arsenopyrite-type RuSbS was studied in DFT (r2SCAN), where its largest phonon frequency in the Brillouin zone equals 411 1/cm, its maximum longitudinal phonon frequency at the Gamma point equals 411 1/cm, its average phonon wavenumber equals 229 1/cm, its Debye temperature from the mean lattice vibrational frequency equals 440 K, its width of the largest phonon bandgap equals 23 1/cm and its vibrational energy at 0 K equals 42.7 meV atom⁻¹.
Mg substituting for In in Li4InAsO6 [No. 5] was studied in r2SCAN with HSE06 band edges (remark: further charges may be stable), where its photoluminescence linewidth at 300 K for recombination of a conduction-band electron with the defect in charge state 0 equals 0.76 eV.
rock-salt VN [Fm-3m] was studied in rSCAN, where its DOS within ~0.2 eV of E_F equals 0.806 states/eV per atom and its average electron speed at the Fermi level equals 4.472 10⁵ m/s.
Within DFT (r2SCAN), Ta4Rh5In [P4/mmm] is found to have an interband part of Im ε(ω) at a photon energy of 3 eV of 17 and an interband part of Im ε(ω) at a photon energy of 5 eV of 12.
Within hybrid DFT (HSE06), interstitial H in AgCuZnSnTe4 [No. 82] is found to have a (+/0) thermodynamic transition level above the valence band edge of 0.44 eV and a (+/0) thermodynamic transition level below the conduction band edge of 0.00 eV.
Ca3Ti2Si4O14 [No. 15] was studied in hybrid DFT (HSE06), where its maximum absolute site-projected moment within Ti spheres equals 0.68 Bohr magnetons.
Within DFT (r2SCAN), SrGa2O4 [No. 14] is found to have a single-crystal elastic constant C46 of -2.0 GPa.
γ′-GaSe [No. 166] was studied in HSE06+D3, where its calculated E_g equals 1.7 eV. In experiments on GaSe (layered), the band gap is 2.05 eV (300 K, direct).
Rh2IrZn5 [No. 139] was studied in DFT (r2SCAN), where its density of states at the Fermi energy equals 0.30 per eV per atom.
Within r2SCAN shifted to the HSE06 gap+SOC, SrCaTe2 [P4/mmm] is found to have a calculated absorption onset energy minus bandgap of 0.88 eV, a photon energy hν at the 10 per micron onset of direct absorption of 3.31 eV, a direct absorption coefficient at 589 nm of 0.0052 per μm and an ideal solar conversion efficiency of a 0.5 micron thick PV cell without phonon-assisted absorption of 3.8 %.
O substituting for Cl in Cs5Nb2S4Cl9 [No. 71] (8l Wyckoff site, x = 0, y = 0.25, z = 0.13) was studied in r2SCAN+rVV10 with HSE06 band edges, where its N_unpaired (q = +1) equals 0.00, its N_unpaired (q = 0) equals 1 and its N_unpaired (q = -1) equals 0.00.
LaAgOTe [No. 129] was studied in DFT (r2SCAN), where its atomic volume equals 22 Å³/atom.
Cs2SnAs2Se9 [No. 4] was studied in hybrid DFT (HSE06), where its calculated lowest direct bandgap equals 1.56 eV, its calculated band-gap energy (incl. SOC) equals 1.42 eV and its calculated min. direct gap (incl. SOC) equals 1.55 eV. Experiment gives Cs2SnAs2Se9 (monoclinic) a band gap of 1.45 eV.
Within DFT (r2SCAN), F-terminated diamond (001) covered by Sc is found to have an interface energy of -3.01 J/m².
Within DFT (PBEsol), Mo2As2P [Cm] is found to have an atomic volume of 17 Å³/atom.
Gd3Y13O24 [No. 1] was studied in DFT (r2SCAN), where its single-crystal elastic constant C11 equals 241 GPa, its single-crystal elastic constant C12 equals 99.7 GPa, its single-crystal elastic constant C13 equals 99.8 GPa, its single-crystal elastic constant C22 equals 238 GPa, its single-crystal elastic constant C23 equals 105 GPa and its single-crystal elastic constant C33 equals 238 GPa.
Within DFT (r2SCAN), K2BaBe2F8 [No. 166] is found to have a principal EFG component V_zz at the K site of -0.38 ×10²¹ V/m², a η of the EFG at K of 0.00, an absolute value of the nuclear quadrupole coupling constant of potassium of 0.555 MHz, a highest-frequency K NQR line of 0.277 MHz, a principal EFG component V_zz at the Ba site of -17.0 ×10²¹ V/m² and a η of the EFG at Ba of 0.00.
Ba3In2WO9 [No. 164] was studied in DFT (r2SCAN), where its modulus of elasticity in shear equals 76.2 GPa, its tensile modulus equals 194 GPa, its ν equals 0.27, its mass density equals 7.42 g/cm^3, its modulus of hydrostatic compression equals 142 GPa and its universal elastic anisotropy (A_U) equals 0.01.
La substituting for Ca in CaSc2O4 [No. 63] (under the most favorable growth conditions for the defect) was studied in r2SCAN with HSE06 band edges (remark: further charges may be stable), where its defect formation energy at mid-gap equals -1.75 eV.
CaRh2GaSi [I4mm] (at 15 GPa) was studied in DFT (PBEsol) (remark: without LO-TO splitting), where its ω_max(Γ) equals 436 1/cm.
Within DFT (r2SCAN), MgPdAl2 [No. 63] is found to have a ⟨V_Bader⟩(Mg) of 6.4 Å^3, a ⟨V_Bader⟩(Pd) of 34.7 Å^3 and a ⟨V_Bader⟩(Al) of 13.7 Å^3.
AcScSO6 [No. 149] was studied in r2SCAN+D3(BJ), where its atomic volume equals 13 Å³/atom.
CdAlSbS [No. 160] was studied in r2SCAN+rVV10, where its energy above hull (E_hull) equals 36 meV atom⁻¹, its crystal binding energy relative to isolated atoms equals 3.29 eV atom⁻¹, its mass density equals 4.51 g/cm^3 and its ΔE_f with SOC equals -0.555 eV atom⁻¹.
Mg substituting for Sb in Sb2Te3 [No. 12] (4i site at (0.24, 0, 0.68), under the growth conditions most favorable for the defect) was studied in r2SCAN+rVV10 with HSE06 band edges, where its E_f(q = +1, E_F = E_VBM) equals 0.33 eV and its E_f(q = -1, E_F = E_VBM) equals 0.65 eV.
Within PBE0, Y substituting for Hf paired with C substituting for O in monoclinic HfO2 [No. 14] is found to have a (3+/2+) thermodynamic transition level above the valence band edge of 2.99 eV, a (2+/0) thermodynamic transition level above the valence band edge of 3.50 eV, a (0/2−) thermodynamic transition level above the valence band edge of 3.77 eV and a (2−/3−) thermodynamic transition level above the valence band edge of 4.05 eV.
Within PET-OMat-S (machine-learned potential), Sc4RhCo2Cd [R-3m] is found to have a formation energy from the elements of -0.4 eV atom⁻¹.
Within r2SCAN+rVV10, Li3YI6 [No. 5] is found to have a bulk modulus B_0 of 16 GPa.
a film of Cu (111) on NaMgAs (001) was studied in r2SCAN+rVV10, where its shortest interatomic distance across the interface equals 2.55 Å and its interfacial dipole shift equals 2.87 eV.
LiSb2F7 [No. 62] was studied in r2SCAN+rVV10, where its d_NN(Li–F) equals 1.89 Å and its d_NN(Sb–F) equals 1.94 Å.
Fm-3m Xe(111) on Fm-3m KF(100) was studied in r2SCAN+rVV10 with HSE06 band edges, where its hole barrier from the film into the substrate equals -0.272 eV and its electron barrier from the substrate into the film equals -1.70 eV.
Within r2SCAN shifted to the HSE06 gap, TbPaMoO6 [No. 102] (remark: 4f levels left out) is found to have a calculated absorption onset energy minus bandgap of 0.07 eV, a photon energy hν at the 10 per micron onset of direct absorption of 1.96 eV, a direct absorption coefficient at 589 nm of 14 per μm and an ideal solar conversion efficiency of a 0.5 micron thick PV cell without phonon-assisted absorption of 18.7 %.
Lu2MnS4 thiospinel was studied in DFT (r2SCAN), where its T_CW equals -36 K.